In experiments on Y3Al5O12 (Ia-3d), the linear thermal expansion coefficient is 7.7 10⁻⁶/K (cubic, single crystal) and the Grüneisen parameter is 1.3 (bcc, high-temperature limit, thermal expansion data). According to r²SCAN, YAG (yttrium aluminum garnet) has a mean linear CTE at 300 K of 6.5 ×10⁻⁶ K⁻¹, a mean αL (300–1000 K) of 8.1 ×10⁻⁶ K⁻¹, a fully quasi-harmonic thermal expansion coefficient at 300 K of 6.7 ×10⁻⁶ K⁻¹, a Grüneisen parameter γ at 300 K of 1.34, a thermal pressure coefficient γV at 300 K of 3.6 MPa/K and a zero-point volume expansion of 0.78 % of volume.
According to HSE06, monoclinic K3LiNp2S6 [C2/m] has a calculated min. direct gap of 2.54 eV.
According to r²SCAN, ZnCN2 [R-3m] (at 300 K) has a κL of 5.0 W/mK, an isotopically pure κph of 5.1 W/mK, a lattice thermal conductivity of a polycrystal with 100 nm grains of 3.9 W/mK, a thermal diffusivity α (lattice only) of 1.9 mm²/s, an isochoric heat capacity Cv of 2.66 MJ/(m³ K) and a mode-heat-capacity-weighted average anharmonic linewidth as a percentage of frequency of 6.7.
According to r²SCAN, triclinic CaO48P12SrZr8 [P-1] has an atomic volume of 14.7 Å3/atom.
At the r²SCAN level, orthorhombic tantalum(V) oxide [Pmmn] shows a hole effective mass along [001] of 1.3 m_0, an a-axis hole mass mh,a of 2.4 m_0 and a hole effective mass along b of 24 m_0.
At the PET-OMAD-S (machine-learned potential) level, trigonal Al2CaLaSi2 [P-3m1] shows a bulk modulus B of 62 GPa.
According to r2SCAN+rVV10 with HSE06 band edges, Au_Mo in 2H-molybdenum(IV) sulfide [P63/mmc] (under the most favorable growth conditions for the defect) has a formation energy in the +1 charge state with the Fermi level at the valence band maximum of 4.16 eV, a formation energy in the 0 charge state with the Fermi level at the valence band maximum of 4.30 eV, a formation energy in the -1 charge state with the Fermi level at the valence band maximum of 5.02 eV and a formation energy in the -2 charge state with the Fermi level at the valence band maximum of 6.27 eV.
At the r²SCAN level, orthorhombic AlGa6In [Amm2] shows a width of the hyperbolic region of 0.00 eV and an interband ε2 averaged over 800–2500 nm of 74.
At the r2SCAN+rVV10 level, Pm-3m CsHgF3 (110) deposited on F-43m InSb (110) shows an ideal work of separation of 1.08 J/m2, a minimum interfacial distance of 2.06 Å and an interface dipole Δ of 1.16 eV.
At the r²SCAN level, KCoO2 [P4/nmm] (-1% biaxial strain in the (001) plane) (remark: not the ground state) shows a minimum optical phonon frequency ω_min at the Γ point (imaginary modes negative) of 101.1 cm^-1.
According to r²SCAN, orthorhombic InPRu2 [Pmmn] has a bare conduction-electron plasma energy Ep of 3.67 eV, a lowest of the three principal unscreened plasma energies of 2.84 eV, an energy of the lowest-lying plasmon of 19.70 eV, a solar absorptance αs (opaque) of 52 %, a T_lum (film thickness 10 nm) of 33 % and a width of the hyperbolic region of 0.00 eV.
According to r2SCAN+rVV10, Pna21 CdP2(100) on Pbcn Rh2O3(100) has an ideal work of separation of 2.06 J/m2, a minimum interfacial distance of 2.22 Å and an interface dipole Δ of -0.91 eV.
According to r2SCAN+rVV10, La4As2PSe [P2/m] has an ε1 at 633 nm of 9.4 and an imaginary part of the dielectric constant at a wavelength of 633 nm of 5.6.
At the r²SCAN level, tetragonal CoGe2Ni9 [P4/mmm] shows a width of the hyperbolic region of 0.00 eV and an interband ε2 averaged over 800–2500 nm of 70.
According to r²SCAN, monoclinic B2BaO5Zn [C2] has a frequency of the strongest Raman-active phonon of 396 cm^-1, a percentage of the total Raman spectral area in the strongest line of 16, a Raman scattering efficiency S of the strongest mode of 14 ×10⁻⁹ per cm per sr, a Raman efficiency summed over all modes of 92 ×10⁻⁹ per cm per sr and a directionally averaged high-frequency permittivity of 2.88.
According to r²SCAN, orthorhombic CeNaNiS3 [Cmcm] has a net magnetic moment μ of 0.00 μB/atom.